Calculated properties

With hybrid DFT (HSE06), we obtain for tantalum diarsenide [P6422, hexagonal] a cell volume V of 148.5 Å³ and a number of atoms in the cell of 9.

With r²SCAN+rVV10, we obtain for Rb2TiI2Cl4 [I4/mmm, tetragonal] a conventional cell volume of 569.2 Å³ and a number of atoms in the cell of 18.

With r²SCAN0, we obtain for LuAg2 [I4/mmm, tetragonal] a unit cell volume (Z = 2) of 121.2 Å³.

Calculations on Sr2CoMnSi2O10 [P-1, triclinic] with DFT (r2SCAN) yield a cell volume of 185.0 Å³ and a number of formula units Z of 1.

Calculations on PrIrI [P-3m1, trigonal] with r²SCAN+D4 yield a unit-cell volume of 189.5 Å³ and a number of atoms in the cell of 6.

Calculations on Cr3Se4 [C2/m, monoclinic] with DFT (PBEsol) yield a unit-cell volume of 260.6 Å³, a number of formula units Z of 2 and a volume per atom of 18.61 Å³.

With DFT (PBEsol), we obtain for lutetium sesquioxide [P-3m1, trigonal] a unit cell volume of 60.86 Å³ and a number of atoms in the cell of 5.

With PET-OMAD-S+D3(BJ) (machine-learned potential), we obtain for lanthanum diselenide [C2/m, monoclinic] (remark: doubtful: it relaxed to a cell whose proportions differ from the given one's by over 8%) a unit cell volume of 330.0 Å³ and a number of formula units Z of 4.

With DFT (PBEsol), we obtain for nickelous sulfate [Cmcm, orthorhombic] a volume of the conventional unit cell (24 atoms) of 252.2 Å³.

Calculations on NbCo4Al3 [I4/mmm, tetragonal] with DFT (PBEsol) yield a cell volume (16 atoms) of 192.8 Å³ and a volume per atom of 12.05 Å³.

Calculations on L10 ZnPt [P4/mmm] with DFT (PBEsol) yield a volume of the unit cell of 27.91 Å³ and a number of formula units Z of 1.

With DFT (r2SCAN), we obtain for Nb3GaC2 [P63/mmc, hexagonal] a unit-cell volume (Z = 2) of 160.1 Å³.

With DFT (r2SCAN), we obtain for KZn4AsP2 [R-3m] a cell volume V (hexagonal axes, Z = 3) of 494.2 Å³.

Calculations on FeRu [P63/mmc, hexagonal] with DFT (r2SCAN) yield a volume of the unit cell (4 atoms) of 51.88 Å³.

Calculations on BSiPN4 [R3] with MACE-MPA-0 (machine-learned potential) yield a cell volume V (hexagonal axes) of 251.0 Å³ and a number of formula units Z of 3.

With r²SCAN+D3(BJ), we obtain for Nb2W2O11 [R-3m, rhombohedral] a unit cell volume (hexagonal axes, 45 atoms) of 695.5 Å³.